Calculated properties

formula, symmetry, case, method, result
Sr₃(BO₃)₂ (strontium orthoborate), "R3̄c, rhombohedral", electrons in the conduction band, HSE06 + SOC, Seebeck coefficient at 600 K (doping 1e+18 per cm³) -488 μV/K; Seebeck coefficient at 600 K (doping 1e+19 per cm³) -292 μV/K; Seebeck coefficient at 600 K (doping 1e+20 per cm³) -120 μV/K
ordered InGe₁.₅Si₀.₅S, "P3m1, trigonal", -, r2SCAN+rVV10, density 4.61 g/cm³; energy above competing phases 29 meV/atom; cohesive energy 3.88 eV/atom